DFT results

With PBEsol+DMFT, we obtain for tetragonal CdGa$_{2}$Ti (space group P4/mmm) an electronic heat capacity coefficient γ of 3.824 mJ/(mol K²).
Calculations on CuTiSn2S5 (space group Cmc21) with r2SCAN+rVV10 yield an energy above hull of 79 meV/atom, a cohesive energy of 4.25 eV/atom, a states at Fermi level of 0.15 per eV per atom, an unenhanced Sommerfeld coefficient of 3.24 mJ/(mol K²), a density of 4.65 g/cm³ and a formation energy with spin-orbit coupling of -0.757 eV/atom.
With r2SCAN+U, we obtain for monoclinic GdMoO$_{6}$Sr$_{2}$ (space group P2$_{1}$/c) an isochoric heat capacity (50 K) of 43 J/(mol K), an isochoric heat capacity (100 K) of 104 J/(mol K), an isochoric heat capacity (200 K) of 175 J/(mol K), an isochoric heat capacity (298 K) of 206 J/(mol K), an isochoric heat capacity (600 K) of 237 J/(mol K) and an isochoric heat capacity (1000 K) of 245 J/(mol K).
Calculations on tetragonal CrRh$_{2}$ (space group I4$_{1}$/amd) with PBEsol+DMFT yield an electronic heat capacity coefficient γ of 16.341 mJ/(mol K²).
With r²SCAN, we obtain for orthorhombic AgPt$_{5}$Zn$_{6}$ (space group Cmmm) an energy above hull of 18 meV/atom, a cohesive energy of 3.88 eV/atom, a states at Fermi level of 0.21 per eV per atom, an unenhanced Sommerfeld coefficient of 6.1 mJ/(mol K²), a density of 14.23 g/cm³ and a formation energy with spin-orbit coupling of -0.505 eV/atom.
With r2SCAN+rVV10, we obtain for monoclinic Mn$_{2}$SbSe$_{6}$Tl$_{2}$ (space group C2/m) an energy above hull of 30 meV/atom, a cohesive energy of 3.33 eV/atom, a states at Fermi level of 0.37 per eV per atom, an unenhanced Sommerfeld coefficient of 9.7 mJ/(mol K²), a density of 6.56 g/cm³ and a formation energy with spin-orbit coupling of -0.520 eV/atom.
Calculations on monoclinic Ni$_{4}$Pt$_{3}$V$_{2}$ (space group C2/m) with r²SCAN yield an energy above hull of 47 meV/atom, a cohesive energy of 5.34 eV/atom, a states at Fermi level of 0.78 per eV per atom, an unenhanced Sommerfeld coefficient of 16.47 mJ/(mol K²), a density of 13.52 g/cm³ and a formation energy with spin-orbit coupling of -0.343 eV/atom.
Calculations on tetragonal Mo$_{8}$Ti (space group I4/mmm) with r²SCAN yield an energy above hull of 0.0 meV/atom, a cohesive energy of 5.61 eV/atom, a states at Fermi level of 0.49 per eV per atom, an unenhanced Sommerfeld coefficient of 10.35 mJ/(mol K²) and a density of 9.62 g/cm³.